| formula | space group | method | result |
|---|---|---|---|
| cubic CaPtTe | F$\bar{4}$3m | r2SCAN | unit cell volume (Z = 4) 292.2 Å³ |
| trigonal Ca$_2$Co$_{15}$Br$_2$ | P$\bar{3}$ | r2SCAN | unit cell volume 310.3 Å³; number of formula units Z 1 |
| orthorhombic Fe$_5$CoPd$_4$ | Cmmm | EAM (force field) | unit cell volume 260.4 Å³; number of atoms in the cell 20 |
| hexagonal CaRh$_6$BeSi$_3$ | P$\bar{6}$m2 | r2SCAN | unit cell volume (Z = 1) 154.0 Å³ |
| monoclinic lanthanum dititanate (La$_2$Ti$_2$O$_7$) | C2/m | M06-SX | unit cell volume (22 atoms) 360.9 Å³ |
| Au5HI4 | I4/mmm | PET-OMAD-S+D3(BJ) (machine-learned potential) | unit cell volume 566.9 Å³; number of formula units Z 2; volume per atom 28.34 Å³ |
| Hf4CuSi3 | Pmm2 | r2SCAN+rVV10 | unit cell volume 135.1 Å³; number of formula units Z 1 |
| orthorhombic Pb$_2$MgSbBi | Cmc2$_1$ | MACE-MPA-0 (machine-learned potential) | unit cell volume 656.4 Å³; number of atoms in the cell 20 |
| Ga2AlP2Sb | I-4m2 | TM | unit cell volume 270.6 Å³; number of atoms in the cell 12 |
| tetragonal MnCoPt$_2$Al$_2$ | P4/mmm | r2SCAN | unit cell volume (6 atoms) 81.12 Å³; volume per atom 13.52 Å³ |
| rhombohedral In$_3$O | R$\bar{3}$c | MACE-MPA-0 (machine-learned potential) | unit cell volume (hexagonal axes) 523.8 Å³; number of atoms in the cell 24; volume per atom 21.82 Å³ |
| monoclinic ScTi$_2$Se$_4$ | C2/m | r2SCAN | unit cell volume 300.0 Å³; number of formula units Z 2 |
| Ag2InBSe4 | I-4 | r2SCAN | unit cell volume (16 atoms) 375.8 Å³; volume per atom 23.49 Å³ |
| Ca1 F6 Si1 | Fm3̄m, no. 225 | r2SCAN | unit cell volume (32 atoms) 486.9 Å³ |
| Ti₃AuN | Pm-3m | PBEsol | unit cell volume (Z = 1) 68.30 Å³ |
| hexagonal titanium(III) phosphide (TiP) | P6$_3$/mmc | PBEsol | unit cell volume (Z = 4) 119.9 Å³ |
| tetragonal RhPt$_2$Cu$_5$ | I4/mmm | vdW-DF3-opt1 | unit cell volume 204.0 Å³; number of atoms in the cell 16; volume per atom 12.75 Å³ |
| trigonal Sn$_3$S$_4$Se$_2$ | P3m1 | PBE+D3(BJ) | unit cell volume (Z = 1) 210.8 Å³ |
| Ti2Ag2Cu2InAl | P-4m2 | PET-OMat-S (machine-learned potential) | unit cell volume 128.6 Å³; number of formula units Z 1 |
| tetragonal B$_2$AsP | P$\bar{4}$m2 | GFN1-xTB (tight binding) | unit cell volume 150.1 Å³; number of formula units Z 3; volume per atom 12.51 Å³ |
| monoclinic Na$_2$MnGeO$_4$ | Pc | PBE+U | unit cell volume 232.2 Å³; number of atoms in the cell 16 |
| tetragonal LaAuCoGe$_2$ | I$\bar{4}$m2 | PET-OMat-S (machine-learned potential) | unit cell volume 194.4 Å³; number of formula units Z 2; volume per atom 19.44 Å³ |
| hexagonal Pd$_6$GeSi$_2$ | P$\bar{6}$2m | LDA | unit cell volume (9 atoms) 125.1 Å³ |
| orthorhombic SrSn$_4$Se$_5$ | Immm | HISS | unit cell volume 559.5 Å³; number of atoms in the cell 20 |